Calculated properties

Calculations on Ti₂NbW₃N₆ (R3, No. 146) with GGA-PBEsol yield a bulk modulus B of 358 GPa.